Calculated properties

rhombohedral B₄CaGa₃O₁₂ (R32)
functional: r²SCAN
shear modulus μ: 64.1 GPa
modulus of elasticity in tension: 171 GPa
Poisson's ratio: 0.34
mass per unit volume: 4.14 g/cm³
bulk modulus −V(∂P/∂V): 165 GPa
A^U: 0.78